Calculated properties

Cs1 H3 O6 Se2 (P1, no. 1) by r2SCAN meta-GGA => volume of the conventional unit cell 344.4 Å³, number of atoms in the cell 24
Al2 Cu2 S1 Se1 Te2 (P1, no. 1) by DFT (PBEsol) => volume of the conventional unit cell (8 atoms) 183.5 Å³
As1 Br2 Ga3 Te2 (P3m1, no. 156) by r2SCAN+rVV10 => volume of the conventional unit cell (16 atoms) 471.4 Å³
MoCrGa8 (Pm-3m) by r2SCAN meta-GGA => volume of the conventional unit cell 187.1 Å³, number of formula units Z 1
Mg2AgZn (Fm-3m) by r2SCAN meta-GGA => volume of the conventional unit cell 283.1 Å³, number of formula units Z 4
Ca3 Pt2 Sr2 (C2/m, no. 12) by mBEEF => volume of the conventional unit cell (Z = 2) 456.5 Å³
Ga1 Ir1 (Pnma, no. 62) by SevenNet-l3i5 (machine-learned potential) => volume of the conventional unit cell 123.6 Å³, number of formula units Z 4
As1 Ga1 Sc2 Ta2 (F222, no. 22) by DFT (PBE) => volume of the conventional unit cell (Z = 4) 438.5 Å³
Au1 Sb1 (Fm-3m, no. 225) by r2SCAN meta-GGA => volume of the conventional unit cell (Z = 4) 185.2 Å³, volume per atom 23.15 Å³
I1 S1 Sb1 (Pnma, no. 62) by SevenNet-0+D3(BJ) (machine-learned potential) => volume of the conventional unit cell 347.2 Å³, number of atoms in the cell 12
RbNaDy2O4 (P63/mmc) by DFT (PBEsol) => volume of the conventional unit cell (16 atoms) 243.8 Å³
Ag1 Cl2 Cs1 (P4/nmm, no. 129) by rev-vdW-DF2 => volume of the conventional unit cell (8 atoms) 250.5 Å³
CoNi5 (Cmmm) by DFT (PBEsol) => volume of the conventional unit cell (12 atoms) 124.5 Å³, volume per atom 10.37 Å³
C1 Ca1 F4 Sm2 (R-3m, no. 166) by r2SCAN meta-GGA => volume of the conventional unit cell (hexagonal axes) 721.0 Å³, number of formula units Z 6, volume per atom 15.02 Å³
layered hexagonal AlN by PET-MAD-S 1.6 (machine-learned potential) => volume of the conventional unit cell 39.18 Å³, number of formula units Z 2, volume per atom 9.796 Å³
Al1 In2 O6 Sc1 (P-6m2, no. 187) by DFT (PBEsol) => volume of the conventional unit cell 118.8 Å³, number of formula units Z 1